Task: estimate the DFT-HSE06 result for Co2MnTi3(PO4)6 (P1).
Answer: theoretical minimum direct band gap 2.16 eV

Q: What does DFT-HSE06 give for hexagonal CoO$_{3}$Rb$_{3}$ (P6$_{3}$/m, hexagonal)?
A: The theoretical minimum direct band gap is 3.21 eV.

Task: estimate the DFT-HSE06 result for monoclinic Br$_{6}$Cs$_{3}$K$_{2}$Tl (C2/m, monoclinic).
Answer: theoretical minimum direct band gap 4.72 eV, theoretical E$_{gap}$ with SO coupling 4.36 eV and theoretical SOC-corrected minimum direct gap 4.44 eV

Q: What does DFT-HSE06 give for monoclinic lithium tetrachlorogallate (LiGaCl$_{4}$) (P2$_{1}$/c, monoclinic)?
A: The theoretical minimum direct band gap is 6.06 eV and the theoretical E$_{gap}$ with SO coupling is 6.04 eV.

Task: estimate the DFT-HSE06 result for Li5TcN4 (Pmmn).
Answer: theoretical minimum direct band gap 3.34 eV and theoretical E$_{gap}$ with SO coupling 3.34 eV

Task: estimate the DFT-HSE06 result for cubic AuLi$_{3}$O (Pm$\bar{3}$m, cubic).
Answer: theoretical minimum direct band gap 1.03 eV

Q: What does DFT-HSE06 give for koettigite (Zn$_{3}$(AsO$_{4}$)$_{2}$·8H$_{2}$O)?
A: The theoretical minimum direct band gap is 5.60 eV and the theoretical E$_{gap}$ with SO coupling is 5.42 eV.

Q: What does DFT-HSE06 give for monoclinic As$_{2}$CdGe$_{2}$P$_{2}$Zn (C2, monoclinic)?
A: The theoretical minimum direct band gap is 1.37 eV.